Compound & Space group & Case & Method & Remark & Result \\
\hline
CaU$_2$O$_6$ & Immm, #71 & - & HSE06 hybrid DFT & - & computed lowest direct bandgap 2.56 eV \\
Hf$_3$SiO$_8$ & P$\bar{4}$3m, #215 & - & r2SCAN meta-GGA & - & root-mean-square displacement of Hf along one axis at 0 K 0.027 Å; root-mean-square displacement of Si along one axis at 0 K 0.039 Å; root-mean-square displacement of O along one axis at 0 K 0.051 Å \\
Mg$_4$ScS$_5$ & I4/mmm, #139 & - & r2SCAN meta-GGA & - & Sc 3d partial density of states at the Fermi level per eV per Sc atom 1.28; S 3p partial density of states at the Fermi level per eV per S atom 0.018 \\
NbTi5C6 & P-3m1 & +3% uniaxial strain along [0001], other dimensions held & r2SCAN+SOC & - & N(E) within ~0.4 eV of E$_F$ 0.210 states/eV per atom; strain energy 15.06 meV atom⁻¹; applied uniaxial stress (σ > 0 for tension) 15.16 GPa \\
SrAg$_{15}$ZnGa$_8$Al$_7$Se$_{32}$ & P$\bar{4}$, #81 & - & HSEsol & - & magnetic moment 0.0 μB per atom \\
C$_{35}$H$_{30}$BrFN$_4$O$_4$ & P1, #1 & - & r2SCAN+rVV10 & - & N 2p electron count per atom (filled states) 3.3; centre of gravity of the occupied N 2p states with respect to the top of the valence band -5.31 eV; Br 4p electron count per atom (filled states) 5.0; centre of gravity of the occupied Br 4p states with respect to the top of the valence band -2.49 eV; F 2p electron count per atom (filled states) 5.3; centre of gravity of the occupied F 2p states with respect to the top of the valence band -6.11 eV \\
ε-GaSe (0001)/hexagonal ZnS (0001)A [4H polytype] & - & - & r2SCAN+rVV10 with HSE06 band edges & - & VBO (film relative to the substrate) 1.48 eV; CBO (film relative to the substrate) -0.181 eV \\
NaSrAlH6 & F-43m & - & DFT (PBEsol) & - & lowest optical phonon frequency at Γ (imaginary shown as negative) 137.4 cm^-1; average high-frequency dielectric constant 4.135; directionally averaged long-wavelength refractive index 2.034; optical anisotropy Δn (n$_e$ − n$_o$) 0.000 \\
CeY$_3$S$_6$ & P2$_1$/m, #11 & - & r2SCAN meta-GGA & - & shear modulus G 33.5 GPa; Young's modulus of elasticity 87.4 GPa; transverse contraction ratio 0.30; crystallographic density D$_x$ 4.16 g/cm^3; incompressibility K 73.8 GPa; universal elastic anisotropy (A$_U$) 0.39 \\
anti-CdI2-type Ti$_2$O & P$\bar{3}$m1, #164 & - & PBEsol+DMFT & - & largest long-lived d-shell local moment in the paramagnetic state 0.061 μ_B; max. instantaneous d moment 1.575 μ_B \\
orthorhombic YF$_3$ (101)/cubic Ge (111) & - & - & r2SCAN+rVV10 with HSE06 band edges & - & VBO (film relative to the substrate) -6.66 eV; CBO (film relative to the substrate) 2.98 eV \\
Sc$_3$CoC$_4$/Ge (111) stack & - & - & r2SCAN meta-GGA & - & interfacial energy 0.36 J/m^2 \\
Pd$_6$AgAuZn$_4$ & I4/mmm, #139 & - & r2SCAN meta-GGA & - & formation energy -0.5 eV per atom \\
orthorhombic perovskite SrOsO$_3$ & - & neutral O monovacancy, in the oxygen-rich limit & r2SCAN meta-GGA & - & energy of formation 4.2 eV \\
AlB2-type YSi$_2$ (10$\bar{1}$0) deposited on cubic Bi$_4$Si$_3$O$_{12}$ (110) & - & - & r2SCAN+rVV10 & - & shortest interfacial contact distance 1.68 Å; interface dipole barrier 0.29 eV \\
InCuGeS$_3$ & Ama2, #40 & - & PET-OMat-S (machine-learned potential) & without LO-TO splitting & top zone-centre optical mode 284 cm^-1 \\
BaSn$_3$O$_4$ & P$\bar{6}$2c, #190 & - & r2SCAN meta-GGA & - & Ba 5p electron count per atom (filled states) 5.9; centre of gravity of the occupied Ba 5p states with respect to the top of the valence band -12.09 eV; Sn 5s electron count per atom (filled states) 1.5; centre of gravity of the occupied Sn 5s states with respect to the top of the valence band -4.58 eV; Sn 5p electron count per atom (filled states) 1.4; centre of gravity of the occupied Sn 5p states with respect to the top of the valence band -2.91 eV \\
La3In5S12 & Ia-3d & at 600 K & r2SCAN+rVV10 & - & frequency ω at which the normalized cumulative κ$_L$ of 100 nm grains reaches 50% 29 cm^-1; frequency ω at which the normalized cumulative κ$_L$ of 100 nm grains reaches 90% 102 cm^-1 \\
BaMnF$_6$ & R$\bar{3}$m, #166 & - & r2SCAN+U & - & average Bader volume per Ba atom 22.7 Å^3; average Bader volume per Mn atom 6.2 Å^3; average Bader volume per F atom 13.6 Å^3 \\
Pd6SiAs2 & P-62m & - & r2SCAN meta-GGA & - & unscreened free-electron (Drude) plasma energy 4.13 eV; minimum unscreened plasma energy over polarizations 3.80 eV; lowest plasmon frequency 17.86 eV; total solar absorptance of an opaque surface 42 %; daylight transmission at 10 nm thickness 19 %; spectral width of the hyperbolic regime 0.00 eV \\
Sr$_2$TiO(PO$_4$)$_2$ & Cc, #9 & - & r2SCAN meta-GGA & - & root-mean-square displacement of strontium atoms along a at 298 K 0.085 Å; RMS atomic displacement (Sr, b axis, 298 K) 0.085 Å; square root of the c-axis mean-square displacement (MSD) of Sr at 298 K 0.098 Å; root-mean-square displacement of titanium atoms along a at 298 K 0.071 Å; RMS atomic displacement (Ti, b axis, 298 K) 0.067 Å; square root of the c-axis mean-square displacement (MSD) of Ti at 298 K 0.073 Å \\
Ni3Pt2Au & P4/mmm & - & r2SCAN meta-GGA & - & plasma energy 6.03 eV; root mean square (RMS) electron velocity on the Fermi surface 4.23 ×10⁵ m/s; ρλ 7.48 ×10⁻¹⁶ Ω m²; ω$_p$,min 5.56 eV; largest principal plasma frequency 6.25 eV; resistivity–mean free path product along the best axis 6.68 ×10⁻¹⁶ Ω m² \\
B$_4$PAsSb$_2$ & Amm2, #38 & - & TASK & - & electron band mass 0.30 m₀ \\
Ti$_5$Ta & P6/mmm, #191 & - & DFT (PBEsol) & - & shear modulus G 51 GPa; Young's modulus of elasticity 135 GPa \\
K$_3$ErCl$_6$ & P2$_1$/c, #14 & - & HSE06 hybrid DFT & 4f levels left out & computed VBM–CBM gap 6.7 eV \\
SrNbVO$_6$ & P3, #143 & - & r2SCAN meta-GGA & - & high-frequency dielectric constant 4.29; ionic contribution to the dielectric constant 16.7; refractive index 2.07; optical anisotropy Δn 0.443; reflectivity below the band gap 0.122; electronic polarizability 15.4 Å³ per formula unit \\
C$_{20}$H$_{10}$Br$_8$O$_4$ & P$\bar{1}$, #2 & - & DD-PBE0 & - & computed VBM–CBM gap 4.1 eV \\
Sr3Ca2LaTe6 & C2/m & - & r2SCAN+rVV10 & - & plasma energy 2.28 eV; root mean square (RMS) electron velocity on the Fermi surface 5.44 ×10⁵ m/s; ρλ 52.8 ×10⁻¹⁶ Ω m²; ω$_p$,min 1.92 eV; largest principal plasma frequency 2.53 eV; resistivity–mean free path product along the best axis 45.5 ×10⁻¹⁶ Ω m² \\
Fe$_9$ZnAl$_{17}$ & I4mm, #107 & - & r2SCAN meta-GGA & - & max. atomic moment 1.08 μ_B; saturation magnetisation μ_0M_s 0.00 T; spin polarization ratio at the Fermi energy (absolute value) 0.00 %; lowest energy among non-FM spin configurations, referenced to FM -22 meV per magnetic atom \\
AgMg2AlTe4 & I-42m & - & Boltzmann equation in r2SCAN+rVV10 & - & ratio of coherence conductivity κ$_c$ to total lattice thermal conductivity κ$_L$ at 300 K (BTE with the r2SCAN functional) 2.65 %; r2SCAN Boltzmann-transport lattice thermal conductivity anisotropy (highest/lowest direction) at 300 K 1.00; lattice thermal conductivity along the least conductive direction at 300 K (BTE, r2SCAN) 2.72 W/m-K; mean relative spectral width of the phonon modes at 300 K from Boltzmann transport theory at the r²SCAN level 1.49 %; average κ$_L$ at 300 K (BTE, r2SCAN) 2.72 W/m-K \\
cubic MnSe (100) deposited on rhombohedral LaAlO$_3$ (01$\bar{1}$2) & - & - & r2SCAN+rVV10 & - & shortest interfacial contact distance 1.97 Å \\
HfNb$_2$N & P4/nmm, #129 & (100) facet, 9.7 Å thick & r2SCAN meta-GGA & - & N(E) within ~0.2 eV of E$_F$ 0.782 states/eV per atom \\